Calculated properties

BaYGe₄N₇ in P6₃mc, #186 by r²SCAN (remark: without LO-TO splitting) => highest Γ-point phonon frequency 857 1/cm
RbScO₂ in P6₃/mmc, #194, under 6 GPa by DFT-LDA (remark: without LO-TO splitting) => highest Γ-point phonon frequency 629 1/cm
LiZnSH in R3̄m, #166 by PET-MAD-S 1.6 (machine-learned potential) (remark: without LO-TO splitting) => highest Γ-point phonon frequency 1688 1/cm
Sr₂Ti₇O₁₆ in R3̄, #148 by r²SCAN (remark: without LO-TO splitting) => highest Γ-point phonon frequency 788 1/cm
Ta₆W in R3̄, #148 by EAM (force field) (remark: without LO-TO splitting) => highest Γ-point phonon frequency 168 1/cm
AuIn₃As₂S₂ in P4̄m2, #115 by DFT-LDA (remark: without LO-TO splitting) => highest Γ-point phonon frequency 289 1/cm
Cs₂Gd₆N₂Te₇ in C2/m, #12 by r²SCAN+rVV10 (remark: without LO-TO splitting) => highest Γ-point phonon frequency 544 1/cm
TiCoPtAl in P4₂22, #93 by EAM (force field) (remark: without LO-TO splitting) => highest Γ-point phonon frequency 328 1/cm
ordered Mg₀.₄Cd₀.₂Zn₀.₄S in I4̄m2, #119 by WC (remark: without LO-TO splitting) => highest Γ-point phonon frequency 413 1/cm
YCu2GeSi in I4mm by AM05 (remark: without LO-TO splitting) => highest Γ-point phonon frequency 403 1/cm
Sr₂PtPd₃ in R3̄m, #166, +1.6% isotropic strain within the (101̄0) plane by PET-MAD-S 1.6 (machine-learned potential) (remark: without LO-TO splitting) => highest Γ-point phonon frequency 206 1/cm
ZrAu₂Al in P6₃/mmc, #194 by MACE-MPA-0 (machine-learned potential) (remark: without LO-TO splitting) => highest Γ-point phonon frequency 264 1/cm